{"compound": "MoPd4Au", "space_group": "Pmmm", "method": "r2SCAN meta-GGA", "DOS at EF with SOC [per eV per atom]": 0.59}
{"compound": "Mg2CuAu5", "space_group": "Pbam", "method": "r2SCAN meta-GGA", "DOS at EF with SOC [per eV per atom]": 0.30}
{"compound": "URhSi", "space_group": "Pnma", "method": "r2SCAN meta-GGA", "DOS at EF with SOC [per eV per atom]": 0.88}
{"compound": "Y2Pd3PtAl4", "space_group": "P-4m2", "method": "r2SCAN meta-GGA", "DOS at EF with SOC [per eV per atom]": 0.67}
{"compound": "Mo5RhIr4", "space_group": "P4/mmm", "method": "r2SCAN meta-GGA", "DOS at EF with SOC [per eV per atom]": 0.47}
{"compound": "Mn6RuIr", "space_group": "P4/m", "method": "r2SCAN meta-GGA", "DOS at EF with SOC [per eV per atom]": 0.62, "E_coh with spin-orbit coupling [eV/atom]": 4.23}
{"compound": "YAu2Al3", "space_group": "P6/mmm", "method": "r2SCAN meta-GGA", "DOS at EF with SOC [per eV per atom]": 0.25}
{"compound": "Co3CuSb12", "space_group": "R-3", "method": "r2SCAN meta-GGA", "DOS at EF with SOC [per eV per atom]": 0.29}
{"compound": "Hg2SeS", "space_group": "P-4m2", "method": "r2SCAN+rVV10", "DOS at EF with SOC [per eV per atom]": 0.00}
{"compound": "CaLaMg4Ir2", "space_group": "Amm2", "method": "r2SCAN meta-GGA", "DOS at EF with SOC [per eV per atom]": 0.50, "E_coh with spin-orbit coupling [eV/atom]": 3.61}
{"compound": "Sc3SiTe2", "space_group": "C2/m", "method": "r2SCAN meta-GGA", "DOS at EF with SOC [per eV per atom]": 0.43}
{"compound": "Y2PtGa3", "space_group": "Fmmm", "method": "r2SCAN meta-GGA", "DOS at EF with SOC [per eV per atom]": 0.38}
{"compound": "SrPtAl", "space_group": "Pbcm", "method": "r2SCAN meta-GGA", "DOS at EF with SOC [per eV per atom]": 0.41}
{"compound": "Hf4O", "space_group": "Fdd2", "method": "r2SCAN meta-GGA", "DOS at EF with SOC [per eV per atom]": 0.43, "E_coh with spin-orbit coupling [eV/atom]": 6.56}
{"compound": "BaAu10In2", "space_group": "Fmmm", "method": "r2SCAN meta-GGA", "DOS at EF with SOC [per eV per atom]": 0.26}
{"compound": "TaPd2Au2", "space_group": "C2/m", "method": "r2SCAN meta-GGA", "DOS at EF with SOC [per eV per atom]": 0.31}